{"compound": "C20H10F2N2O2", "space_group": "P-1", "system": "H vacancy, site 2i at 0.11 0.28 0.38, in equilibrium with the phases into which the crystal would decompose", "method": "r2SCAN+rVV10 with HSE06 band edges", "remark": "further charges may be stable", "formation energy with Fermi level at valence band top (charge 0) [eV]": 2.19, "formation energy with Fermi level at valence band top (charge -1) [eV]": 5.09}
{"compound": "Rb2PdF6", "space_group": "P-3m1", "system": "at 5 GPa", "method": "r2SCAN", "calculated smallest direct gap [eV]": 2.741}
{"compound": "Ga3 Ti2", "space_group": "P4/m", "system": "(100) face, thickness t = 15.5 Å", "method": "r2SCAN", "surface energy [J/m²]": 1.66}
{"compound": "Pt2SSe3", "space_group": "Cm", "system": "at 2 GPa", "method": "LDA", "density of states within about 0.2 eV of the Fermi level [states/eV per atom]": 0.227}
{"compound": "Hf1 K1 Li1 Te3", "space_group": "P21/m", "method": "r2SCAN+rVV10", "mean Bader basin volume (K) [Å³]": 22.6, "mean Bader basin volume (Li) [Å³]": 3.7, "mean Bader basin volume (Hf) [Å³]": 15.2, "mean Bader basin volume (Te) [Å³]": 47.7}
{"compound": "β1-Cu3Al", "system": "[111] axis strained uniaxially by -1.5%", "method": "HSE06", "lowest optical phonon at the zone centre (negative if imaginary) [cm⁻¹]": 152.7}
{"compound": "BeZnSn2As4", "space_group": "I-4", "system": "(101) surface", "method": "r2SCAN", "remark": "may be polar", "surface energy [J/m²]": 0.84}
{"compound": "Ir2 Nb1 Sb2 Sc1", "space_group": "Pmn21", "system": "n-type carriers", "method": "r2SCAN with spin–orbit coupling", "remark": "The undoped crystal's own electrons and holes change the coefficient by 10 μV/K or more up to 10¹⁸ per cm³ at 600 K and up to 10¹⁹ at 900 K, and the second set's often at heavier doping and lower temperature too. Those values hang on the gap, and on giving electrons and holes the same relaxation time. HSE06 gives these bands a gap of 0.94 eV", "Seebeck coefficient at 300 K (doping 1e+18 per cm³) [μV/K]": -484, "Seebeck coefficient at 300 K (doping 1e+19 per cm³) [μV/K]": -292, "Seebeck coefficient at 300 K (doping 1e+20 per cm³) [μV/K]": -128, "Seebeck coefficient at 300 K (doping 1e+21 per cm³) [μV/K]": -34}
{"compound": "SrCl2·6H2O", "space_group": "P321", "system": "electrons", "method": "r2SCAN with spin–orbit coupling", "Seebeck coefficient at 900 K (doping 1e+18 per cm³) [μV/K]": -539, "Seebeck coefficient at 900 K (doping 1e+19 per cm³) [μV/K]": -342, "Seebeck coefficient at 900 K (doping 1e+20 per cm³) [μV/K]": -160}
{"compound": "Bi1 O6 Ti2", "space_group": "P-1", "method": "r2SCAN+rVV10", "energy of formation [eV per atom]": -2.64}
{"compound": "bilayer with WSe2 on top of In2Se3-oct", "method": "r2SCAN+rVV10 with HSE06 band edges", "remark": "unreliable, as it has next to no gap; this method failed a lab check: barrier for holes", "hole barrier from the lower sheet into the upper [eV]": -1.431}
{"compound": "double perovskite Ba2ScSbO6", "method": "r2SCAN+rVV10", "shear modulus [GPa]": 104, "Young's modulus [GPa]": 256}
{"compound": "Ba2YTaO6", "space_group": "Fm-3m", "method": "revPBE+D3", "volume [Å³ per atom]": 15.2}
{"compound": "Br2 C4 Cs2 N4 Pt1", "space_group": "C2/c", "method": "r2SCAN", "electrons per atom (filled shells, Cs 5p)": 6.0, "band centre from the valence band top (filled shells, Cs 5p) [eV]": -6.03, "electrons per atom (filled shells, Pt 5d)": 8.2, "band centre from the valence band top (filled shells, Pt 5d) [eV]": -4.07, "electrons per atom (filled shells, C 2p)": 2.6, "band centre from the valence band top (filled shells, C 2p) [eV]": -3.00}
{"compound": "Au1 La3 Mg3 Pt2", "space_group": "P-62m", "method": "r2SCAN", "resistivity times mean free path along worst axis [×10⁻¹⁶ Ω m²]": 23.7}
{"compound": "Al1 F3 Nb1", "space_group": "Pm-3m", "method": "PBEsol", "volume [Å³ per atom]": 14.9}
{"compound": "Sr2CdSe3", "space_group": "Immm", "method": "TM", "calculated smallest direct gap [eV]": 1.701}
{"compound": "C6H4Cl2O2", "space_group": "P21/c", "method": "r2SCAN+rVV10 shifted to the HSE06 gap", "refractive index at 589 nm (at 19° from a)": 1.55, "refractive index at 589 nm (along b)": 1.91, "refractive index at 589 nm (at 12° from c)": 2.06}
{"compound": "Ba1 Te3", "space_group": "P-421m", "method": "r2SCAN with spin–orbit coupling", "remark": "The undoped crystal's own electrons and holes change the coefficient by 10 μV/K or more up to 10¹⁹ per cm³ at 900 K, and the second set's often at heavier doping and lower temperature too. Those values hang on the gap, and on giving electrons and holes the same relaxation time. r2SCAN usually makes a gap too narrow. HSE06 gives these bands a gap of 1.38 eV", "undoped conductivity over relaxation time (a, 600 K) [×10¹⁸ per Ω m s]": 0.00071, "undoped conductivity over relaxation time (a, 900 K) [×10¹⁸ per Ω m s]": 0.031, "undoped conductivity over relaxation time (c, 600 K) [×10¹⁸ per Ω m s]": 0.00049, "undoped conductivity over relaxation time (c, 900 K) [×10¹⁸ per Ω m s]": 0.026}
{"compound": "Ca2 Ga1 Pt7 Si3", "space_group": "I-4m2", "method": "r2SCAN", "permittivity at 633 nm (ε1)": -1.6, "permittivity at 633 nm (ε2)": 27}
{"compound": "RbFeS2", "space_group": "C2/m", "system": "Te substituting for S (2-fold site), 1 in 20", "method": "PBEsol", "lattice constant a [Å]": 8.542, "lattice constant b [Å]": 11.43, "lattice constant c [Å]": 5.186, "mean distance from the doped site to its 2 nearest neighbours [Å]": 2.501, "change in volume per atom [%]": 1.906}
{"compound": "Cu3VO5", "space_group": "C2/m", "method": "r2SCAN+U", "volume [Å³ per atom]": 11.5}
{"compound": "In5Al3P2As6", "space_group": "Cm", "system": "C substituting for P (next to 2 Al and 2 In), 1 in 4", "method": "r2SCAN+D3(BJ)", "calculated widest gap near the Fermi level [eV]": 0.860, "calculated gap between filled and empty levels [eV]": 0.000}
{"compound": "Y1 Zr1", "space_group": "Pbcm", "method": "r2SCAN", "nearest neighbours (Zr–Zr) [Å]": 3.08, "nearest neighbours (Y–Zr) [Å]": 3.21}